Calculated properties

| Crystal | Space group | Method | r2SCAN electron mean free path at room temperature [nm] |
|---|---|---|---|
| cubic RuPtP | F-43m, #216 | phonons alone in r2SCAN, at 300 K | 20.0 |
| cubic ZrP | Fm-3m, #225 | phonons alone in r2SCAN, at 300 K | 3.8 |
| trigonal NiPtInSb | P3m1, #156 | phonons alone in r2SCAN, at 300 K | 11.2 |
| LaCoGe3 | I4mm | phonons alone in r2SCAN, at 300 K | 8.6 |
| Nb2Te | P4/nmm | phonons alone in r2SCAN, at 300 K | 2.6 |
| LiYCu2Ga2 | Cmmm | phonons alone in r2SCAN, at 300 K | 6.8 |
| rhombohedral LiMgIrAl | R-3m, #166 | phonons alone in r2SCAN, at 300 K | 14.8 |
| hexagonal TiMoS2 | P-6m2, #187 | phonons alone in r2SCAN, at 300 K | 2.9 |
| hexagonal Zr6TcAs2 | P-62m, #189 | phonons alone in r2SCAN, at 300 K | 1.7 |
| cubic SrCaRh4 | F-43m, #216 | phonons alone in r2SCAN, at 300 K | 1.8 |
| trigonal LaAlSi2 | P-3m1, #164 | phonons alone in r2SCAN, at 300 K | 9.0 |
| rhombohedral LaNiAl4Ge2 | R-3m, #166 | phonons alone in r2SCAN, at 300 K | 18.2 |
| cubic Lu3AlN | Pm-3m, #221 | phonons alone in r2SCAN, at 300 K | 8.9 |
| orthorhombic Ba4InSn3 | Pmm2, #25 | phonons alone in r2SCAN, at 300 K | 9.6 |
| cubic Lu2IrPt | Fm-3m, #225 | phonons alone in r2SCAN, at 300 K | 18.3 |
| rhombohedral Zr2CN | R-3m, #166 | phonons alone in r2SCAN, at 300 K | 8.7 |
| cubic Lu3TlN | Pm-3m, #221 | phonons alone in r2SCAN, at 300 K | 9.3 |
| hexagonal ThPdIn | P-62m, #189 | phonons alone in r2SCAN, at 300 K | 6.4 |
| orthorhombic NbBeH | Cmcm, #63 | phonons alone in r2SCAN, at 300 K | 19.8 |
| Li2MgCd | Fm-3m | phonons alone in r2SCAN, at 300 K | 12.8 |
| Y4P3 | Pm-3m | phonons alone in r2SCAN, at 300 K | 5.6 |
| SrZnSi | P-6m2 | phonons alone in r2SCAN, at 300 K | 7.1 |
| NiAs-type RhTe | - | phonons alone in r2SCAN, at 300 K | 4.6 |
| ThSbTe | I4/mmm | phonons alone in r2SCAN, at 300 K | 6.8 |